Calculations on V3Ba2O9 in P21 with DFT-r2SCAN yield a D_calc of 4.55 g/cm³, a formation energy with respect to competing phases of 3 meV/atom and a cohesion energy of 6.08 eV atom⁻¹.
With r2SCAN+rVV10, we obtain for WSe3Br6 in P-1 a D_calc of 5.01 g/cm³, a formation energy with respect to competing phases of 20 meV/atom and a cohesion energy of 2.90 eV atom⁻¹.
Calculations on CrLiGeO4 in Imma with DFT-r2SCAN yield a D_calc of 4.89 g/cm³, a formation energy with respect to competing phases of 29 meV/atom and a cohesion energy of 5.08 eV atom⁻¹. In experiments on CrLiGeO4 (spinel, Fd-3m), the density is 4.72 g/cm³ (X-ray density).
Calculations on CuLiGe in F-43m with DFT-r2SCAN yield a D_calc of 5.19 g/cm³, a formation energy with respect to competing phases of 178 meV/atom, a cohesion energy of 3.18 eV atom⁻¹ and a DOS(EF) of 0.40 per eV per atom.
Calculations on CdAg in P-62m with DFT-r2SCAN yield a D_calc of 9.70 g/cm³, a formation energy with respect to competing phases of 24 meV/atom, a cohesion energy of 2.01 eV atom⁻¹ and a DOS(EF) of 0.22 per eV per atom.
Calculations on IrHfK2O6 in Fmmm with DFT-r2SCAN yield a D_calc of 6.56 g/cm³, a formation energy with respect to competing phases of 101 meV/atom and a cohesion energy of 5.20 eV atom⁻¹.
Calculations on Hg2TeSe in P-4m2 with DFT-PBEsol yield a D_calc of 7.943 g/cm³, a ⟨dNN⟩ of 2.716 Å, an average bond length from Te to its 4 closest atoms of 2.799 Å and an average bond length from Se to its 4 closest atoms of 2.689 Å.
Calculations on Ni4RbCs3O8 in Cm with DFT-r2SCAN yield a D_calc of 4.78 g/cm³, a formation energy with respect to competing phases of 78 meV/atom and a cohesion energy of 4.01 eV atom⁻¹.
With r2SCAN+U, we obtain for Cs2CoAuF6 in I4/mmm a D_calc of 6.05 g/cm³ and a formation energy with respect to competing phases of 71 meV/atom.
Calculations on Zn6Ir5 in R-3m with DFT-r2SCAN yield a D_calc of 14.71 g/cm³, a cohesion energy of 4.24 eV atom⁻¹ and a DOS(EF) of 0.41 per eV per atom.
Calculations on VAg3O4 in I-42m with DFT-r2SCAN yield a D_calc of 6.00 g/cm³, a formation energy with respect to competing phases of 37 meV/atom and a cohesion energy of 4.31 eV atom⁻¹.
Calculations on α-Sn (+1.6% equibiaxial strain in (110)) with DFT-r2SCAN yield a D_calc of 5.445 g/cm³, a ⟨dNN⟩ of 2.857 Å, a shortest Sn–X distance (X in the first shell) of 2.857 Å, a first-shell Sn bond distance (max.) of 2.874 Å and a lattice strain Δd/d0 of the (110) planes of -0.981 %. Experiment gives unstrained Sn (grey, diamond, Fd-3m) a density of 5.75 g/cm³ (298 K).
With DFT-r2SCAN, we obtain for Cu6NaRbS4 in Cmcm a D_calc of 4.90 g/cm³, a formation energy with respect to competing phases of 34 meV/atom and a cohesion energy of 3.63 eV atom⁻¹.
Calculations on Sn2BaSb2 in P-3m1 with DFT-PBEsol yield a D_calc of 6.043 g/cm³, a ⟨dNN⟩ of 3.049 Å, a cell length a of 5.364 Å, a unit-cell parameter c of 6.817 Å and a mean distance between the tin site and the 4 closest atoms of 3.066 Å.
Calculations on Zn2AuCs in R-3m with DFT (LDA) yield a D_calc of 7.17 g/cm³ and a DOS(EF) of 0.35 per eV per atom.
Calculations on Zr3Hf2O10 in I4/mmm with DFT-r2SCAN yield a D_calc of 8.03 g/cm³ and a cohesion energy of 7.58 eV atom⁻¹.